| Crystal | Symmetry | Functional | Result |
|---|---|---|---|
| orthorhombic Zn4Sr3Ge4 | Immm | r2SCAN meta-GGA | elastic constant (C11) 135 GPa; elastic constant (C12) 23.9 GPa; elastic constant (C13) 33.0 GPa; elastic constant (C22) 86.2 GPa; elastic constant (C23) 29.8 GPa; elastic constant (C33) 129 GPa |
| monoclinic Zn2AuLa8 | C2/m | r2SCAN meta-GGA | elastic constant (C11) 55.2 GPa; elastic constant (C12) 28.5 GPa; elastic constant (C13) 28.3 GPa; elastic constant (C22) 57.0 GPa; elastic constant (C23) 28.7 GPa; elastic constant (C33) 52.6 GPa |
| hexagonal In3AuPtSc3 | P-6 | r2SCAN meta-GGA | elastic constant (C11) 160 GPa; elastic constant (C12) 75.2 GPa; elastic constant (C13) 67.1 GPa; elastic constant (C33) 121 GPa; elastic constant (C44) 58.6 GPa |
| tetragonal MoW3 | I4/mmm | r2SCAN meta-GGA | elastic constant (C11) 505 GPa; elastic constant (C12) 228 GPa; elastic constant (C13) 190 GPa; elastic constant (C33) 548 GPa; elastic constant (C44) 137 GPa; elastic constant (C66) 170 GPa |
| orthorhombic AlNi2Ca2 | Immm | r2SCAN meta-GGA | elastic constant (C44) 25.8 GPa; elastic constant (C55) 26.4 GPa; elastic constant (C66) 43.1 GPa |
| rhombohedral GaZr2C | R3m | r2SCAN meta-GGA | elastic constant (C11) 274 GPa; elastic constant (C12) 73.4 GPa; elastic constant (C13) 64.8 GPa; elastic constant (C33) 241 GPa; elastic constant (C44) 74.8 GPa; elastic constant (C14) -0.4 GPa |
| monoclinic CaSr2TeO6 | P21/c | r2SCAN meta-GGA | elastic constant (C46) 5.9 GPa |
| monoclinic MgCu2SiTe3S | Cm | r2SCAN+rVV10 | elastic constant (C44) 33.2 GPa; elastic constant (C55) 33.8 GPa; elastic constant (C66) 15.6 GPa; elastic constant (C15) -0.2 GPa; elastic constant (C25) 0.0 GPa; elastic constant (C35) -1.2 GPa |